DFT results

SrCaAu2Ga2 [P-3m1]; DFT (PBEsol); conventional cell volume 134.7 Å³; number of formula units Z 1